Calculated properties

DFT (PBEsol) predicts that YAl2Si2 [C2/m] has a unit cell volume (Z = 2) of 177.4 Å³.